Simulation summary

Mn3Fe (space group P4/mmm)
functional: r²SCAN
remark: metallic, and in good metals electrons carry most of the heat
Pugh's ratio B/G: 1.21
P-wave velocity V_P: 5.29 km s⁻¹
transverse speed of sound: 3.31 km s⁻¹
average sound velocity: 3.65 km s⁻¹
Debye temperature: 454 K
κ_min: 1.2 W m-1 K-1

TiHfSb (space group I4mm)
functional: AM05
calculated band gap: 0.00 eV